Computed values

| crystal | space group | theory | result |
|---|---|---|---|
| tetragonal HfGeTe | P4/nmm, No. 129 | r2SCAN meta-GGA | net magnetization 0.00 μ_B/atom |
| monoclinic SrCd2P2 | C2/m, No. 12 | PET-OMAD-S (machine-learned potential) | Debye temperature Θ_D from the average sound velocity 297.6 K |
| wurtzite MgSe | P63mc | PET-MAD-S 1.6 (machine-learned potential) | mean phonon thermal conductivity κ_ph at a temperature of 300 K 23.18 W/mK; lattice thermal conductivity perpendicular to the c axis at room temperature 21.80 W/mK; c-axis lattice thermal conductivity at room temperature 25.93 W/mK; average κ_L at room temperature (isotopically pure) 25.53 W/mK |
| trigonal AlHSe | P3m1, No. 156 | derived from a calculation of masses (PBEsol's bands fitted to HSE06's, with spin-orbit coupling) | limited electron m*_DOS (HSE06) 1.87 mₑ |
| rhombohedral Cs2Rb3AgAu4 | R-3m, No. 166 | r2SCAN+rVV10 | K_0 17 GPa |
| elpasolite K2NaScF6 | - | HSE06+D3 | heat of formation -3.52 eV per atom |
| rhombohedral Al4C3 | R-3m | DFT (PBEsol) | min. optical phonon freq. at Γ (imag. as negative) 167.7 cm-1; mean phonon thermal conductivity κ_ph at a temperature of 300 K 25.59 W/mK; lattice thermal conductivity perpendicular to the c axis at room temperature 26.30 W/mK; c-axis lattice thermal conductivity at room temperature 24.16 W/mK; average κ_L at room temperature (isotopically pure) 25.64 W/mK |
| tetragonal Tl2CdSnTe4 | I-42m, No. 121 | r2SCAN+rVV10 | effective electron mass m_n* in the direction of lowest mass 0.18 mₑ; maximum directional electron effective mass 0.24 mₑ; electron effective mass for density of states calculations 0.51 mₑ; splitting between the lowest and next conduction bands at the conduction band minimum 1.81 eV; closest approach in energy of the next band to the lowest conduction band in the vicinity of the CBM 1.48 eV; minimum eigenvalue of the hole effective-mass tensor 0.31 mₑ |
| rhombohedral CoTiO3 | R3c, No. 161 | a study of an altermagnet's splitting in HSE06 (with r2SCAN+U's k-mesh correction) | average altermagnetic spin splitting (HSE06) 0.026 eV |
| rhombohedral Al2H3F3 | R-3, No. 148 | r2SCAN meta-GGA | calculated electronic band gap 4.03 eV |
| monoclinic RbTaO3 | - | r2SCAN meta-GGA | calculated electronic band gap 4.12 eV |
| rhombohedral RbIrF6 | R-3m, No. 166 | r2SCAN meta-GGA | largest atom-resolved magnetic moment 0.91 μB; saturation magnetic polarisation J_s 0.00 T |